Crystal, Symmetry, Case, Method, Result
Ba2MgSeO6, Fm-3m, -, hybrid DFT (HSE06), calculated direct band gap 2.65 eV; calculated Eg (with SOC) 2.64 eV
Au8Zn2Sn, C2/m, 119Sn Mössbauer spectroscopy, DFT (r2SCAN), "δIS (Sn, rel. to CaSnO3 or SnO2) 2.27 mm/s; tin quadrupole splitting Δ 0.95 mm/s; EFG Vzz (Sn) -10.8 ×10²¹ V/m²; EFG asymmetry (Sn) 0.62"